Computed values

According to HSE06, the Zr₅In₃ (1 1 0) surface (#69) (12.7-Å-thick slab) has a work function Φ of 4.13 eV.
At the PBEsol level, the Pd₄Ni₅ (1 0 0) surface (#139) (7.8-Å-thick slab) shows a work function Φ of 4.72 eV.
According to r²SCAN, the TaCoP (2 1 0) surface (#62) (terminated by P over Ta) has a work function Φ of 4.39 eV.
According to PBEsol, the V₉InSn₂ (0 1 0) surface (#63) has a work function Φ of 4.78 eV.